First-principles data

[r²SCAN+rVV10] monoclinic S3SeSn3 (No. 11): volume of the conventional unit cell (Z = 2) = 365.1 Å³